Computed values

Within r2SCAN, MgMnSi [Pnma] is found to have a calculated band gap of 0.00 eV.

CsKHgO2 [I4mm, no. 107] was studied in HSE06, where its calculated band gap equals 3.41 eV.

Within PBE0, RbKMgH4 [I4mm] (at 10 GPa) is found to have a calculated band gap of 5.66 eV.

Within r2SCAN, GdLuCo2Si2 [Imma] is found to have a calculated band gap of 0.00 eV.

Within r2SCAN, NaAg3Th2O6 [C2/m, no. 12] is found to have a calculated band gap of 2.93 eV.

Within r2SCAN, Sc2MgPd2 [Immm, no. 71] is found to have a calculated band gap of 0.00 eV.

LaCuOSe [P4/nmm, no. 129] was studied in HSE06, where its calculated band gap equals 2.72 eV. Experimentally, LaCuOSe (P4/nmm) has a band gap of 2.82 eV (tetragonal, direct).

CdTe [Pnma, no. 62] was studied in HSE06, where its calculated band gap equals 1.20 eV. As measured, CdTe (cubic, F-43m) has a band gap of 1.44 eV (direct).

Co2PtCu [P4mm, no. 99] was studied in HSE06, where its calculated band gap equals 0.00 eV.

CuGa3As2Se2 [P-4m2] (at 1.5 GPa) was studied in LDA, where its calculated band gap equals 0.00 eV.

Within HSE06, a (100) slab of Na2CdTiO4 [I-4, no. 82] (t_film = 12.7 Å) is found to have a calculated band gap of 3.77 eV.

SrCuMnGe2 [C2, no. 5] was studied in r2SCAN (remark: not the ground state), where its calculated band gap equals 0.00 eV.

RbHS [I4/m] was studied in HSE06, where its calculated band gap equals 4.37 eV.

Within HSE06, TlCu3O2 [P2, no. 3] (at p = 5 GPa) is found to have a calculated band gap of 0.38 eV.

Cs2SbOF5 [I4mm, no. 107] was studied in GW (G0W0 from r2SCAN), where its calculated band gap equals 6.87 eV.

Al3InPAsSb2 [Amm2, no. 38] (in the Al3GaPAsSb2 lattice) was studied in HISS, where its calculated band gap equals 1.47 eV.

Within HSE06, CaAs2O6 [P-31m, no. 162] is found to have a calculated band gap of 5.85 eV.

Ga2GeV12S24 [Imm2, no. 44] was studied in HSE06, where its calculated band gap equals 1.12 eV.

V5CoSi2 [P-4m2, no. 115] was studied in HISS+SOC, where its calculated band gap equals 0.00 eV.

Rb2SrZn2S4 [C2/m, no. 12] was studied in HSE06, where its calculated band gap equals 3.25 eV.

Ta4ZnGe [P4/mcc] was studied in r2SCAN, where its calculated band gap equals 0.00 eV.

Within r2SCAN, Co4PtNi4 [I4/mmm, no. 139] is found to have a calculated band gap of 0.00 eV.

Within r2SCAN, a (001) slab of MoCo2 [Cmcm, no. 63] (t_film = 6.1 Å) is found to have a calculated band gap of 0.00 eV.

NdP3O9·3H2O [P-6] was studied in HSE06 (remark: 4f levels left out), where its calculated band gap equals 7.35 eV.